DFT results

Cu2ZnSiSe2S2 in C2 | r²SCAN (remark: signs depend on the cell's orientation) | second-order NLO tensor element d14 -7.35 pm/V | second-order NLO tensor element d23 -6.15 pm/V | second-order NLO tensor element d16 5.76 pm/V | second-order NLO tensor element d22 1.08 pm/V
Ba2TeO5 in C2 | r²SCAN (remark: signs depend on the cell's orientation) | second-order NLO tensor element d22 0.90 pm/V | second-order NLO tensor element d16 0.58 pm/V | second-order NLO tensor element d23 0.54 pm/V | second-order NLO tensor element d14 0.54 pm/V
intermetallic Ba2SrBi2 in Cmc21 | r²SCAN (remark: signs depend on the cell's orientation) | second-order NLO tensor element d32 -41.1 pm/V | second-order NLO tensor element d33 18.4 pm/V | second-order NLO tensor element d31 9.47 pm/V
hafnium zirconium sulfide (HfZrS6) in Pm | r²SCAN (remark: signs depend on the cell's orientation) | second-order NLO tensor element d33 -8.54 pm/V | second-order NLO tensor element d13 0.67 pm/V | second-order NLO tensor element d31 0.60 pm/V | second-order NLO tensor element d32 0.57 pm/V | second-order NLO tensor element d11 -0.34 pm/V | second-order NLO tensor element d12 0.10 pm/V